YAu2Ga3 (P6/mmm)
functional: PET-MAD-S 1.6 (machine-learned potential)
unit cell volume (Z = 1): 112.9 Å³
volume per atom: 18.81 Å³